Computed values

We ran r2SCAN on ScAgBaSe2S (space group #63) and found that its principal EFG component V_zz at the Ag site is 0.67 ×10²¹ V/m², its Ag-site field-gradient asymmetry parameter is 0.94, its principal EFG component V_zz at the Ba site is 3.10 ×10²¹ V/m², its Ba-site field-gradient asymmetry parameter is 0.08, its absolute value of the nuclear quadrupole coupling constant of barium is 17.7 MHz and its max. NQR freq. (Ba) is 8.87 MHz.

When Ru5Cr2V (space group #42) is calculated with r2SCAN, the principal EFG component V_zz at the V site is 1.49 ×10²¹ V/m², the V-site field-gradient asymmetry parameter is 0.65, the absolute value of the nuclear quadrupole coupling constant of vanadium is 1.88 MHz, the max. NQR freq. (V) is 0.384 MHz, the principal EFG component V_zz at the Cr site is 0.66 ×10²¹ V/m² and the Cr-site field-gradient asymmetry parameter is 0.22.

We ran r2SCAN on Pd6AuSn2 (space group C2/m) and found that its principal EFG component V_zz at the Sn site is 0.58 ×10²¹ V/m² and its Sn-site field-gradient asymmetry parameter is 0.35.

We ran r2SCAN on SrMg4Si2 (space group P42/mnm) and found that its principal EFG component V_zz at the Sr site is 0.44 ×10²¹ V/m², its Sr-site field-gradient asymmetry parameter is 0.08, its absolute value of the nuclear quadrupole coupling constant of strontium is 3.22 MHz, its max. NQR freq. (Sr) is 0.536 MHz, its principal EFG component V_zz at the Mg site is 0.74 ×10²¹ V/m² and its Mg-site field-gradient asymmetry parameter is 0.75.

When OsBaTeO6 (space group #149) is calculated with r2SCAN, the principal EFG component V_zz at the O site is 9.04 ×10²¹ V/m², the O-site field-gradient asymmetry parameter is 0.87, the absolute value of the nuclear quadrupole coupling constant of oxygen is 5.59 MHz and the max. NQR freq. (O) is 1.51 MHz.

When Zn3Rh2Y2 (space group #12) is calculated with r2SCAN, the principal EFG component V_zz at the Y site is -5.12 ×10²¹ V/m², the Y-site field-gradient asymmetry parameter is 0.08, the principal EFG component V_zz at the Rh site is 11.5 ×10²¹ V/m² and the Rh-site field-gradient asymmetry parameter is 0.83.

When Ir2RuTi (space group #123) is calculated with r2SCAN, the principal EFG component V_zz at the Ti site is -0.18 ×10²¹ V/m², the Ti-site field-gradient asymmetry parameter is 0.00, the absolute value of the nuclear quadrupole coupling constant of titanium is 1.05 MHz, the max. NQR freq. (Ti) is 0.224 MHz and the Ru-site field-gradient asymmetry parameter is 0.00.

When BePaBaAs3 (space group #11) is calculated with r2SCAN+rVV10, the principal EFG component V_zz at the Ba site is -3.27 ×10²¹ V/m², the Ba-site field-gradient asymmetry parameter is 0.16, the absolute value of the nuclear quadrupole coupling constant of barium is 18.7 MHz, the max. NQR freq. (Ba) is 9.37 MHz, the principal EFG component V_zz at the Be site is -0.126 ×10²¹ V/m² and the Be-site field-gradient asymmetry parameter is 0.29.

We ran r2SCAN on YLiSe2 (space group #166) and found that its principal EFG component V_zz at the Se site is -0.35 ×10²¹ V/m² and its Se-site field-gradient asymmetry parameter is 0.00.

We ran r2SCAN+U on Y2MnHfO6 (space group P21/c) and found that its principal EFG component V_zz at the Y site is -9.76 ×10²¹ V/m², its Y-site field-gradient asymmetry parameter is 0.99, its principal EFG component V_zz at the Mn site is 4.40 ×10²¹ V/m², its Mn-site field-gradient asymmetry parameter is 0.29, its absolute value of the nuclear quadrupole coupling constant of manganese is 35.1 MHz and its max. NQR freq. (Mn) is 10.4 MHz.

We ran r2SCAN on AmRa2K3O6 (space group #12) and found that its principal EFG component V_zz at the Ra site is 43.5 ×10²¹ V/m² and its Ra-site field-gradient asymmetry parameter is 0.21.

We ran r2SCAN on NiWZr2 (space group #123) and found that its principal EFG component V_zz at the Zr site is 3.62 ×10²¹ V/m², its Zr-site field-gradient asymmetry parameter is 0.00, its absolute value of the nuclear quadrupole coupling constant of zirconium is 15.4 MHz, its max. NQR freq. (Zr) is 4.62 MHz, its principal EFG component V_zz at the W site is 19.1 ×10²¹ V/m² and its W-site field-gradient asymmetry parameter is 0.00.